Computed values

Compound & Symmetry & Method & Result \\
\hline
ytterbium silver antimonide YbAgSb & Pnma, no. 62 & PBE & unit cell volume 297.2 Å³; number of formula units Z 4 \\
tin silicide Sn5Si3 & Amm2, no. 38 & LDA & cell volume V 438.9 Å³; number of formula units Z 2; volume per atom 27.43 Å³ \\
hafnium zirconium oxide HfZr3O8 & Immm, no. 71 & MACE-MPA-0+D3(BJ) (machine-learned potential) & unit cell volume 312.0 Å³; number of formula units Z 2 \\
CsMg4SbTe3 & P-3m1 & optB86b-vdW & cell volume (18 atoms) 630.2 Å³; volume per atom 35.01 Å³ \\
sodium pentasulfide & C2/m, no. 12 & HSE06 & cell volume 295.6 Å³; number of formula units Z 2 \\
tin lead silicide Sn3Pb2Si3 & P3m1, no. 156 & PBEsol & unit cell volume 239.7 Å³; number of formula units Z 1 \\
MnTiO4 & P21/c & r2SCAN+U & unit cell volume 118.4 Å³; number of atoms in the cell 12 \\
lithium copper phosphide Li2CuP & P6_3/mmc, no. 194 & LDA & unit-cell volume (8 atoms) 100.3 Å³ \\
calcium platinum manganese silicide CaPtMnSi2 & I-4m2, no. 119 & PBEsol & unit cell volume 161.6 Å³; number of formula units Z 2 \\
rutile (titanium dioxide) & - & r2SCAN & volume of the unit cell (6 atoms) 62.70 Å³ \\
Mo2O(PO4)2 & Pnma, no. 62 & r2SCAN+U & volume of the unit cell 714.0 Å³; number of formula units Z 4 \\
V-Ni compound V4Ni & Fmmm, no. 69 & SOGGA & unit cell volume 246.0 Å³; number of formula units Z 4 \\
Ta-Nb-Ga compound Ta4NbGa3 & I4/mmm, no. 139 & PBEsol & conventional cell volume (16 atoms) 263.4 Å³; volume per atom 16.46 Å³ \\
lithium thallium titanium selenide Li3TlTiSe4 & P-43m, no. 215 & r2SCAN+rVV10 & unit cell volume 252.2 Å³; number of atoms in the cell 9 \\
cesium zinc fluoride Cs2ZnF5 & P4/mmm, no. 123 & r2SCAN+SOC & cell volume V 170.8 Å³; number of formula units Z 1 \\
indium gallium selenide InGaSe2 & Fd-3m, no. 227 & PBEsol & unit cell volume 1429 Å³; number of formula units Z 16; volume per atom 22.32 Å³ \\